Ge2SiN4 in Cc; MACE-MPA-0 (machine-learned potential); unit cell volume (Z = 4): 310.1 Å³
Hf1 O4 Sr2 in Pbam; PBE; unit cell volume: 212.1 Å³; number of formula units Z: 2
Ga3NAs2 in I-4m2; PBE; unit cell volume: 230.1 Å³; number of formula units Z: 2
Ca2 O6 Si1 Ti1 in P4/mmm; MACE-MPA-0 (machine-learned potential); unit cell volume: 105.1 Å³; number of atoms in the cell: 10; volume per atom: 10.51 Å³
Ag1 Al1 Cl5 in C2/c; r2SCAN+rVV10; volume of the conventional unit cell (28 atoms): 741.7 Å³
orthorhombic BaTiO<sub>3</sub>; PBEsol; cell volume V: 127.8 Å³; number of atoms in the cell: 10
Al5 Fe2 Zr4 in P2/m; r2SCAN; volume of the conventional unit cell: 199.3 Å³; number of atoms in the cell: 11; volume per atom: 18.12 Å³
Ga1 Ni1 Y2 in P4/mmm; r2SCAN; cell volume V (Z = 1): 84.12 Å³
ordered Sn<sub>0.5</sub>Si<sub>0.5</sub>C in P-4m2; r2SCAN+rVV10; conventional cell volume (4 atoms): 51.52 Å³
CoZn in Pmma; PBEsol; unit cell volume: 46.36 Å³; number of formula units Z: 2
HfMnBi in P4/nmm; r2SCAN; unit-cell volume (6 atoms): 126.7 Å³
damiaoite (PtIn<sub>2</sub>); PBEsol; volume of the unit cell (12 atoms): 257.5 Å³
C<sub>30</sub>H<sub>15</sub>IN<sub>9</sub> in P1; HSE06+D3(BJ); unit cell volume: 662.1 Å³; number of formula units Z: 1
Al1 Cu2 O4 Sc1 in C2/m; PBE; volume of the unit cell: 187.3 Å³; number of atoms in the cell: 16
K1 S2 Y1 in R-3m; RPBE; volume of the conventional unit cell (hexagonal axes, 12 atoms): 327.7 Å³
Al1 Pt2 Si2 in C2/m; MACE-MPA-0 (machine-learned potential); unit-cell volume (Z = 2): 162.0 Å³